DFT results

formula  symmetry  functional  volume [Å³ per atom]
La3Ge2Si2  Immm  r²SCAN  24.7